DFT results

Task: estimate the MS2 result for K<sub>2</sub>O<sub>6</sub>TaZr [Fm-3m].
Answer: unit cell volume (Z = 4) 546.5 Å³

Task: estimate the HSEsol result for Ag<sub>14</sub>Ba<sub>14</sub>PSb<sub>13</sub> [P-6].
Answer: volume of the unit cell 1271 Å³, number of atoms in the cell 42 and volume per atom 30.26 Å³

Task: estimate the DFT (r2SCAN) result for Mg<sub>5</sub>MnRh<sub>6</sub> [Cmmm].
Answer: unit cell volume 348.7 Å³ and number of atoms in the cell 24

Task: estimate the DFT (PBEsol) result for MgNi<sub>7</sub> [Fm-3m].
Answer: cell volume V 348.7 Å³ and number of formula units Z 4